DFT results

- Y6MoO12 in R-3, at 300 K: r2SCAN Λ_median of heat-carrying phonons 32 nm, median group velocity of heat-carrying phonons 3.4 km/s, median lifetime of heat-carrying phonons 7.5 ps
- ScZrSnN in P-6m2, on the lattice of ScTiSnN: r2SCAN computed band-gap energy 0.0 eV
- InAl11O17 in P63/mmc, electrons: HSE06+SOC thermoelectric power at 600 K and a carrier density of 1e+18 cm⁻³ -708 uV/K, thermoelectric power at 600 K and a carrier density of 1e+19 cm⁻³ -509 uV/K, thermoelectric power at 600 K and a carrier density of 1e+20 cm⁻³ -311 uV/K, thermoelectric power at 600 K and a carrier density of 1e+21 cm⁻³ -111 uV/K
- Sr2ScInS5 in Cmc21: r2SCAN electron effective mass mn* (density of states) 0.79 mₑ, effective DOS Nc (T = 300 K) 1.8e+19 per cm³, energy difference between the first and second conduction bands 0.24 eV, effective mass of a hole (m*h) 1.2 mₑ, m*_DOS,h 1.2 mₑ, Nv at room temperature 3.5e+19 per cm³
- LiAcMo6Se6S2 in P1: HSE06 computed smallest direct gap 1.62 eV
- Zr3Zn2Al3 in Cmcm: r2SCAN avg. Bader charge (Zr) 1.23 e, avg. Bader charge (Zn) -1.84 e, avg. Bader charge (Al) 0.00 e
- C8H8Br4 in P21/c, P = 1.5 GPa: rVV10 lowest zone-center optical phonon frequency (negative if imaginary) 35.38 cm^-1
- Bi2SbGaS6 in R3m, at 1.5 GPa: r2SCAN+D4 harmonic mean of the directional hole effective masses 0.564 mₑ
- hexagonal ZnS, sheared by +6.75% between the [1-100] and [0001] axes: PET-OMat-S+D3(BJ) (machine-learned potential) lowest zone-center optical phonon frequency (negative if imaginary) 63.52 cm^-1
- V3MoO6 in Ia-3: r2SCAN+U computed band-gap energy 0.7 eV
- non-crystalline Si:H (92.9 at.% Si and 7.1 at.% H, mass density 2.4 g cm⁻³): r2SCAN+rVV10 (remark: a learned potential made the glass; this method failed its lab check; its conductivities tend to be low) κAF at room temperature 0.724 W/m-K, thermal diffusivity at room temperature 0.408 mm²/s
- AcVO3 in Imma: r2SCAN+U E_above_hull 0.0 meV/atom, density 8.56 g/cm3, ΔHf (incl. SOC) -3.258 eV atom⁻¹
- Hf2ZrNbO in P4/mmm: r2SCAN interband ε2 at 3 eV 14, interband ε2 at 5 eV 8.6
- BaAg2O2 in I41/amd, nitrogen on the oxygen site: r2SCAN with HSE06 band edges E_ZPL (hole capture, initial charge -1) 1.54 eV, Franck-Condon shift dFC for capture of a hole by a center of charge -1 0.45 eV, mean energy of the phonons coupled to hole capture by a centre of charge -1 36 meV, Huang–Rhys factor (lower bound) for hole capture in the -1 charge state 12.5, classical energy barrier for hole capture by multiphonon emission at charge -1 0.65 eV, PL peak position for radiative hole capture by the -1 charge state 1.09 eV
- Mg8IrGe2 in C2/m: r2SCAN lightness in the CIE L*a*b* color space 81, redness (a*) 1, yellowness (b*) -4, chroma in the CIE L*a*b* colour space 4
- TaRh2Al3 in P4mm, lattice fixed to that of TaAg2Al3: PBEsol (remark: doubtful: a control may not isolate what it is meant to, or may not be quite as described) N(E) within ~0.2 eV of EF 0.520 states/eV per atom, Drude ħω_p (rms average over x, y and z) 4.019 eV, Drude ħω_p (ab-plane component) 3.843 eV, c-axis unscreened plasma energy 4.349 eV, orientation-averaged ρλ product 14.99 10⁻¹⁶ Ω m², product of resistivity and electron mean free path in the ab plane 15.40 10⁻¹⁶ Ω m²